rhombohedral InSbSeS2 (space group R-3m) was studied in optB86b-vdW, where its theoretical band-gap energy equals 0.5 eV.
Within HSE, KCd2Zn2P3 (space group R-3m) is found to have a theoretical band-gap energy of 0.2 eV.
Within r2SCAN+rVV10, monoclinic RbSbSiS4 (space group P21/m) is found to have a theoretical band-gap energy of 2.1 eV.
Within r²SCAN, moissanite-6H (SiC) (input structure: variant 2 in space group P63mc) is found to have a theoretical band-gap energy of 2.4 eV. In the lab, it shows a band gap of 3.0 eV (6H, 300 K).